Simulation summary

Bi11O16(PO4) (space group P1, No. 1) by DFT-r2SCAN -> r2SCAN-calculated gap in the absence of spin-orbit effects 1.51 eV
Co2V2O7 (space group P21/c) by r2SCAN+U -> conduction-band effective mass 19.00 m_e